First-principles data

Ba2Au4In3Bi (P-4m2) by r²SCAN => absorption cross section per unit volume of a small sphere in water from 400 to 700 nm 24 μm²/μm³, absorption cross section per unit volume of a small sphere in water from 700 to 1350 nm 4.9 μm²/μm³
Mg2 Si1 Sr1 Zn1 (I4mm) by r²SCAN => absorption cross section per unit volume of a small sphere in water from 400 to 700 nm 17 μm²/μm³, absorption cross section per unit volume of a small sphere in water from 700 to 1350 nm 5.9 μm²/μm³
zirconium (Zr) (P63/mmc) by r²SCAN => absorption cross section per unit volume of a small sphere in water from 400 to 700 nm 14 μm²/μm³, absorption cross section per unit volume of a small sphere in water from 700 to 1350 nm 4.9 μm²/μm³
Cu2 Mo3 O12 Yb1 (P21/m) by r²SCAN+U => absorption cross section per unit volume of a small sphere in water from 400 to 700 nm 2.8 μm²/μm³, absorption cross section per unit volume of a small sphere in water from 700 to 1350 nm 0.25 μm²/μm³
Au4 Ta1 (I4/mmm) by r²SCAN => absorption cross section per unit volume of a small sphere in water from 400 to 700 nm 20 μm²/μm³, absorption cross section per unit volume of a small sphere in water from 700 to 1350 nm 3.7 μm²/μm³
Fe4 Mn1 (I4/m) by r²SCAN => absorption cross section per unit volume of a small sphere in water from 400 to 700 nm 16 μm²/μm³, absorption cross section per unit volume of a small sphere in water from 700 to 1350 nm 6.6 μm²/μm³
Ag5 Ga4 (I4/mmm) by r²SCAN => absorption cross section per unit volume of a small sphere in water from 400 to 700 nm 7.0 μm²/μm³, absorption cross section per unit volume of a small sphere in water from 700 to 1350 nm 1.6 μm²/μm³
Br1 Cl1 Ir2 Te2 (Pmm2) by r²SCAN+rVV10 => absorption cross section per unit volume of a small sphere in water from 400 to 700 nm 14 μm²/μm³, absorption cross section per unit volume of a small sphere in water from 700 to 1350 nm 2.1 μm²/μm³
Mg6Ir7Al16 (Fm-3m) by r²SCAN => absorption cross section per unit volume of a small sphere in water from 400 to 700 nm 21 μm²/μm³, absorption cross section per unit volume of a small sphere in water from 700 to 1350 nm 5.4 μm²/μm³
Cu2 Ga3 Zr1 (Cmmm) by r²SCAN => absorption cross section per unit volume of a small sphere in water from 400 to 700 nm 12 μm²/μm³, absorption cross section per unit volume of a small sphere in water from 700 to 1350 nm 6.1 μm²/μm³
F6 K1 Pu2 (I4/mmm) by r²SCAN+U => absorption cross section per unit volume of a small sphere in water from 400 to 700 nm 4.8 μm²/μm³, absorption cross section per unit volume of a small sphere in water from 700 to 1350 nm 1.6 μm²/μm³
Cu1 Mo1 Ti2 (P4/mmm) by r²SCAN => absorption cross section per unit volume of a small sphere in water from 400 to 700 nm 11 μm²/μm³, absorption cross section per unit volume of a small sphere in water from 700 to 1350 nm 5.3 μm²/μm³
La2Pd3Zn5 (Ibam) by r²SCAN => absorption cross section per unit volume of a small sphere in water from 400 to 700 nm 25 μm²/μm³, absorption cross section per unit volume of a small sphere in water from 700 to 1350 nm 4.1 μm²/μm³
Cr1 Fe1 Ga2 Rh4 (P4/mmm) by r²SCAN => absorption cross section per unit volume of a small sphere in water from 400 to 700 nm 11 μm²/μm³, absorption cross section per unit volume of a small sphere in water from 700 to 1350 nm 3.6 μm²/μm³
La4 Si1 Zn3 (P4/mmm) by r²SCAN => absorption cross section per unit volume of a small sphere in water from 400 to 700 nm 18 μm²/μm³, absorption cross section per unit volume of a small sphere in water from 700 to 1350 nm 5.1 μm²/μm³
Ca1 In3 (P63/mmc) by r²SCAN => absorption cross section per unit volume of a small sphere in water from 400 to 700 nm 13 μm²/μm³, absorption cross section per unit volume of a small sphere in water from 700 to 1350 nm 2.1 μm²/μm³